Task: estimate the DFT-PBE result for Zr5TiO6 in P-6, hexagonal.
Answer: unit cell volume 151.3 Å³ and number of atoms in the cell 12

Q: What does DFT-PBE give for rubidium fluoride in P6_3/mmc, hexagonal?
A: The unit cell volume (4 atoms) is 114.2 Å³.

Q: What does r²SCAN+U give for fluorite-type cobalt(II) fluoride?
A: The unit cell volume (12 atoms) is 123.6 Å³.

Q: What does DFT-r2SCAN give for ThNi in Pnma, orthorhombic?
A: The unit cell volume is 350.4 Å³ and the number of atoms in the cell is 16.

Task: estimate the PBEsol+U result for ramsdellite titanium dioxide in Pnma, orthorhombic.
Answer: unit cell volume 140.3 Å³ and number of formula units Z 4

Task: estimate the r²SCAN+rVV10 result for Cs6AgSn8 in R-3, rhombohedral.
Answer: unit cell volume (hexagonal axes) 2056 Å³, number of atoms in the cell 45 and volume per atom 45.70 Å³

Q: What does DFT-PBE give for TiMo5N6 in C2/m, monoclinic?
A: The unit cell volume is 242.5 Å³ and the number of formula units Z is 2.

Q: What does DFT-r2SCAN give for Zr5RuN3 in P4/mmm?
A: The unit cell volume (Z = 1) is 130.1 Å³ and the volume per atom is 14.46 Å³.

Q: What does DFT-PBEsol give for YBiNb2O8 in I-4, tetragonal?
A: The unit cell volume is 303.9 Å³, the number of atoms in the cell is 24 and the volume per atom is 12.66 Å³.

Q: What does PBE+U give for NaCr4AgO8 in Pmmn, orthorhombic?
A: The unit cell volume (Z = 2) is 352.0 Å³.

Task: estimate the PET-OMat-S (machine-learned potential) result for MgCdCl2 in C2/m, monoclinic.
Answer: unit cell volume 253.5 Å³ and number of formula units Z 2

Task: estimate the PET-OMAD-S (machine-learned potential) result for NaAgZnSnS4 in I-4.
Answer: unit cell volume (16 atoms) 372.1 Å³ and volume per atom 23.26 Å³

Q: What does DFT (LDA) give for SrBa2As2 in P-3m1?
A: The unit cell volume is 169.6 Å³ and the number of atoms in the cell is 5.

Task: estimate the r²SCAN+rVV10 result for BaSb2O4 in C2/c, monoclinic.
Answer: unit cell volume 483.8 Å³ and number of atoms in the cell 28

Task: estimate the DFT-PBEsol result for ZrTiNiSi3 in Amm2, orthorhombic.
Answer: unit cell volume 177.4 Å³ and number of formula units Z 2

Task: estimate the r²SCAN+rVV10 result for Rb3Nd2HoTe6 in C2/m, monoclinic.
Answer: unit cell volume (Z = 2) 912.2 Å³

Q: What does PET-OMat-S (machine-learned potential) give for MnFe7 in I4/mmm, tetragonal?
A: The unit cell volume is 180.8 Å³ and the number of atoms in the cell is 16.

Q: What does DFT-r2SCAN give for SrFeAsO in P2_1/m, monoclinic?
A: The unit cell volume is 287.5 Å³ and the number of atoms in the cell is 16.

Task: estimate the MACE-MPA-0 (machine-learned potential) result for Sc2Zr2Fe2SiGe3 in Cm, monoclinic.
Answer: unit cell volume 335.8 Å³, number of formula units Z 2 and volume per atom 16.79 Å³

Q: What does DFT (LDA) give for alpha-bismuth telluride?
A: The unit cell volume (hexagonal axes, Z = 3) is 493.5 Å³.

Task: estimate the DFT-HSE06 result for Sr3MgPbSn in Pmc2_1, orthorhombic.
Answer: unit cell volume (Z = 2) 413.0 Å³

Q: What does MACE-MPA-0 (machine-learned potential) give for Ti4WCo3 in P4/mmm, tetragonal?
A: The unit cell volume is 111.2 Å³ and the number of formula units Z is 1.

Q: What does DFT-PBEsol give for HfTiNbN3 in I4mm, tetragonal (remark: doubtful: it relaxed to a cell whose proportions differ from the given one's by over 8%)?
A: The unit cell volume (Z = 2) is 126.2 Å³.

Q: What does r²SCAN+D4 give for TaNbNF7 in P2_1, monoclinic?
A: The unit cell volume (Z = 2) is 298.8 Å³.

Task: estimate the PET-OMAD-S (machine-learned potential) result for fergusonite LaNbO4 in C2/c.
Answer: unit cell volume (24 atoms) 335.0 Å³ and volume per atom 13.96 Å³

Q: What does DFT-HSE06 give for ScZrSnC in P-6m2?
A: The unit cell volume is 143.7 Å³ and the number of formula units Z is 2.

Task: estimate the DFT-r2SCAN result for CaC2-type LuC2 in I4/mmm.
Answer: unit cell volume 76.74 Å³, number of formula units Z 2 and volume per atom 12.79 Å³

Task: estimate the DFT-r2SCAN result for CeHfSi2O8 in I-4m2, tetragonal.
Answer: unit cell volume 280.6 Å³, number of atoms in the cell 24 and volume per atom 11.69 Å³

Q: What does DFT-PBEsol give for Ba2ZrTiO6 in Fm-3m?
A: The unit cell volume (40 atoms) is 544.1 Å³.

Task: estimate the r²SCAN+rVV10 result for InC in F-43m, cubic.
Answer: unit cell volume (Z = 4) 134.0 Å³

Q: What does DFT-r2SCAN give for Pd8Te in I4/mmm, tetragonal?
A: The unit cell volume is 281.4 Å³, the number of formula units Z is 2 and the volume per atom is 15.63 Å³.

Q: What does r²SCAN+rVV10 give for NaPb2Br5 in I4/mcm, tetragonal?
A: The unit cell volume (32 atoms) is 949.8 Å³.